DFT results

Calculations on Rb3CuO2F2 [Immm] with HSEsol yield a unit cell volume of 621.8 Å³ and a number of formula units Z of 4.
With MS1, we obtain for Nb3MoN2 [P3m1] a unit-cell volume of 79.69 Å³ and a number of atoms in the cell of 6.
Calculations on monoclinic Ga₃In₂N₄Sb [Cm] with DFT-PBEsol yield a cell volume (20 atoms) of 308.6 Å³.
Calculations on monoclinic TiTaAl₂ [P2/m] with EAM (force field) yield a cell volume V (4 atoms) of 70.05 Å³ and a volume per atom of 17.51 Å³.